First-principles data

SnBaN2C2S2Cl2 [Pm] / GGA-PBEsol / volume of the unit cell: 213.1 Å³ / number of atoms in the cell: 10
Cd4Te3Se [P-43m] / LDA / volume of the unit cell: 252.9 Å³ / number of formula units Z: 1
SrKAs [P4/nmm] / r²SCAN / volume of the unit cell: 228.7 Å³ / number of formula units Z: 2
Fe2CoPd [Fm-3m] / GGA-PBE / volume of the unit cell: 207.0 Å³ / number of formula units Z: 4
SnHfSrPbO6 [Pmmm] / r2SCAN+rVV10 / volume of the unit cell (Z = 1): 136.3 Å³
MoW3S7Te [P3m1] / optB86b-vdW / volume of the unit cell: 225.3 Å³ / number of atoms in the cell: 12 / volume per atom: 18.77 Å³
Zr2O2SeS [P4/nmm] / r2SCAN+rVV10 / volume of the unit cell: 355.0 Å³ / number of formula units Z: 4
ZnCu3N [Pm-3m] / GGA-PBEsol / volume of the unit cell: 57.99 Å³ / number of formula units Z: 1
CuNi3N [Pm-3m] / r²SCAN / volume of the unit cell (Z = 1): 50.59 Å³
AuRhLaCa [Amm2] / r²SCAN / volume of the unit cell: 195.6 Å³ / number of formula units Z: 2 / volume per atom: 24.45 Å³
Al4Ni3Ti [I4/mmm] / GGA-PBEsol / volume of the unit cell (Z = 2): 206.6 Å³ / volume per atom: 12.91 Å³
La2CaAs2 [P4/mbm] / GGA-PBEsol / volume of the unit cell: 267.0 Å³ / number of atoms in the cell: 10 / volume per atom: 26.70 Å³
NbSbP2O10 [P4mm] / r2SCAN+D3(BJ)-ATM / volume of the unit cell: 162.3 Å³ / number of atoms in the cell: 14
CoO [P4_2/mmc] / GGA-PBEsol / volume of the unit cell (Z = 2): 36.75 Å³
CSe2 [P4_2/mnm] / rVV10 / volume of the unit cell: 176.3 Å³ / number of atoms in the cell: 6
Nb3TaGa4O16 [I-42m] / MACE-MPA-0 (machine-learned potential) / volume of the unit cell: 607.8 Å³ / number of formula units Z: 2